Simulation summary

- Pb3SiO8 in Immm: DFT (LDA) (remark: doubtful: it includes the strain energy of another functional's geometry) mixing energy relative to PbO2 and SiO2 in the P42/mnm structure 117.8 meV/atom